Computed values

HgCdAsP3 in C2 by r2SCAN+rVV10 => volume of the unit cell 543.6 Å³, number of atoms in the cell 24
Sb2AuTe4 in P3m1 by DFT (LDA) => volume of the unit cell (7 atoms) 212.1 Å³
ordered Hf0.5Zr0.5O2 in Pban by PET-OMAD-S (machine-learned potential) => volume of the unit cell 131.7 Å³, number of atoms in the cell 12
CoFe in P21/m by DFT-PBE => volume of the unit cell (4 atoms) 45.56 Å³
(C12H8Cl)Cl in P21 by r2SCAN+D4 => volume of the unit cell (44 atoms) 485.3 Å³, volume per atom 11.03 Å³
Mg2CdI6 in C2/m by vdW-DF-C09 => volume of the unit cell 611.4 Å³, number of formula units Z 2, volume per atom 33.97 Å³
ZrNi2P2 in P-3m1 by DFT-r2SCAN => volume of the unit cell 71.50 Å³, number of formula units Z 1
TlMgAlCl6 in P312 by r2SCAN+SOC => volume of the unit cell 245.2 Å³, number of atoms in the cell 9